Computed values

Compound  Space group  Method  Result
tetragonal Cu2ScSi2  I4/mmm  DFT-r2SCAN  highest phonon energy 64 meV
monoclinic Zn2Ir3Hf2  C2/m  DFT-r2SCAN  field gradient Vzz (Zn) -6.85 ×10²¹ V/m²; field gradient's asymmetry (Zn) 0.35